Simulation summary

Within r2SCAN+U, the (112) surface of NiSO4 (Cmcm) (ending in O over O) is found to have an E<sub>surf</sub> of 0.65 J/m².